BaAgGe2 in Cmcm by r²SCAN → mean Bader charge (Ba) 1.31 e, mean Bader charge (Ag) -0.32 e, mean Bader charge (Ge) -0.50 e
Na3AgNp2Te6 in No. 12 by r2SCAN+rVV10 → mean Bader charge (Na) 0.85 e, mean Bader charge (Ag) 0.31 e, mean Bader charge (Np) 1.72 e, mean Bader charge (Te) -1.05 e